We ran r2SCAN meta-GGA on HfNiZr<sub>2</sub> [Cmcm, no. 63] and found that its crystallographic density D<sub>x</sub> is 8.88 g/cm^3, its energy above the lowest-energy combination of other phases is 21 meV atom⁻¹, its atomization energy per atom is 5.83 eV atom⁻¹ and its density of states at the Fermi level is 1.09 per eV per atom.
When BaRhCu [Imma] is calculated with r2SCAN+rVV10, the crystallographic density D<sub>x</sub> is 8.68 g/cm^3, the energy above the lowest-energy combination of other phases is 4 meV atom⁻¹, the atomization energy per atom is 4.19 eV atom⁻¹ and the density of states at the Fermi level is 0.32 per eV per atom.